Compound & Space group & System & Method & Result \\
\hline
AlAs, doped with 10^18.5 cm⁻³ Be, grown at 600 °C with anion share 0.5 & - & - & r²SCAN & log₁₀ of the valence-band hole concentration in cm⁻³ 18.30; log10(compensating charge concentration [cm^-3]) 14.57; common logarithm of the solubility per cubic centimeter 18.73; thermodynamic supersaturation -0.0793 eV \\
monoclinic FeMnKO₄ & Pc & - & r²SCAN+U & crystal density 3.71 g cm⁻³; energy above the convex hull of competing phases -3 meV atom⁻¹ \\
H2OF3 & P2 & - & r²SCAN+rVV10 & enthalpy of formation -1.14 eV per atom \\
cubic PbPdHf & F4̄3m & in the unit cell of HfPdSn & hybrid DFT (HSE06) & calculated band-gap energy 0.50 eV \\